First-principles data

r2SCAN+U gives a random alloy of Ni₀.₇₅Mg₁.₂₅GeO₄ [Fd3̄m, No. 227] a site-averaged size of the atomic-sphere spin moment on nickel of 1.70 Bohr magnetons.
r2SCAN+U predicts that a random alloy of Mo₀.₇₅Mn₀.₂₅O₂ [P4₂/mnm, No. 136] has a site-averaged size of the atomic-sphere spin moment on manganese of 3.68 Bohr magnetons and a site-averaged size of the atomic-sphere spin moment on molybdenum of 0.96 Bohr magnetons.
r2SCAN meta-GGA gives a random alloy of Ti₃Si₀.₅As₀.₅ [P4₂/n, No. 86] a site-averaged size of the atomic-sphere spin moment on titanium of 0.29 Bohr magnetons.